{"compound": "Sr2Pd3Bi5", "space_group": "Ibam", "method": "r2SCAN+rVV10, with independent particles", "optical constant k of the film at 193 nm": 1.91, "refractive index n of the film at 193 nm": 1.21}
{"compound": "tetragonal Cu5ZnGa4", "space_group": "P4/mmm", "method": "r2SCAN, with independent particles", "optical constant k of the film at 193 nm": 2.25, "refractive index n of the film at 193 nm": 0.98}
{"compound": "cubic Fe7InN2", "space_group": "Fm-3m", "method": "r2SCAN, with independent particles", "optical constant k of the film at 193 nm": 2.23, "refractive index n of the film at 193 nm": 1.41, "thickness for OD 3 at 193 nm [nm]": 49}